Simulation summary

DFT (PBE) gives Cr₂MnP₃ (#6) a unit cell volume of 292.6 Å³ and a number of atoms in the cell of 24.
r2SCAN+rVV10 predicts that palladium monocarbide (PdC) (#147) has a volume of the conventional unit cell of 956.0 Å³, a number of formula units Z of 40 and a volume per atom of 11.95 Å³.
r2SCAN meta-GGA predicts that LiNi₆RhH₁₀ (#65) has a unit cell volume of 244.4 Å³ and a number of atoms in the cell of 36.
r2SCAN meta-GGA gives NbFe₃Ni₁₂ (#229) a cell volume V of 357.4 Å³ and a number of formula units Z of 2.
MACE-MPA-0 (machine-learned potential) predicts that Zn5S4Te (P3m1) has a volume of the conventional unit cell of 438.4 Å³ and a number of atoms in the cell of 20.
MACE-MPA-0+D3(BJ) (machine-learned potential) predicts that CdI2-type tin(IV) selenide has a cell volume (Z = 1) of 77.31 Å³.
r2SCAN meta-GGA predicts that RbLiHfF6 (P-31c) has a volume of the conventional unit cell of 306.7 Å³ and a number of atoms in the cell of 18.
r2SCAN+rVV10 gives NiTe₃ (#10) a unit cell volume of 295.4 Å³, a number of formula units Z of 3 and a volume per atom of 24.62 Å³.
r2SCAN meta-GGA gives AgCrTiS₄ (#8) a volume of the unit cell of 265.0 Å³ and a number of formula units Z of 2.
DFT (PBEsol) gives YCo₂B₂C (#139) a unit cell volume (Z = 2) of 125.0 Å³.
SOGGA gives CuAgIn₂Se₄ (#82) a cell volume V (Z = 2) of 405.6 Å³.
DFT (PBEsol) predicts that Li3Hf2Ir3B (R3m) has a volume of the unit cell (hexagonal axes, 27 atoms) of 365.4 Å³.
r2SCAN meta-GGA gives Y4Al2O9 (P21/c) a unit cell volume of 814.8 Å³ and a number of atoms in the cell of 60.
PET-OMat-S (machine-learned potential) predicts that AgBa₃N (#194) has a unit cell volume (Z = 2) of 364.2 Å³.
r2SCAN+rVV10 gives Rb₂Ni₃Se₄ (#69) a unit-cell volume of 863.3 Å³ and a number of formula units Z of 4.
PET-OMAD-S (machine-learned potential) predicts that B2 lithium chloride has a unit cell volume (Z = 1) of 33.69 Å³ and a volume per atom of 16.84 Å³.
DFT-LDA gives tin(IV) sulfide (SnS₂) (#166) a volume of the conventional unit cell (hexagonal axes, 18 atoms) of 394.2 Å³.
DFT-LDA gives SrAgIn2Ge (I4mm) a volume of the unit cell of 233.0 Å³, a number of atoms in the cell of 10 and a volume per atom of 23.30 Å³.
DFT (PBEsol) predicts that CuGaSn (I4mm) has a volume of the unit cell of 107.5 Å³, a number of formula units Z of 2 and a volume per atom of 17.92 Å³.
r2SCAN meta-GGA gives Ag₃MnCr₈S₁₆ (#160) a conventional cell volume (hexagonal axes) of 1561 Å³ and a number of atoms in the cell of 84.
rMS-RPBEl gives MgCdSeS (#1) a unit cell volume (8 atoms) of 206.1 Å³.
r2SCAN meta-GGA gives ScPd₄Sn (#12) a unit cell volume (Z = 2) of 197.9 Å³.
r2SCAN+rVV10 predicts that MgAl₂SiN₄ (#4) has a unit cell volume of 333.8 Å³ and a number of atoms in the cell of 32.
r2SCAN meta-GGA predicts that ZrTi₃N₄ (#221) has a cell volume of 81.97 Å³, a number of atoms in the cell of 8 and a volume per atom of 10.25 Å³.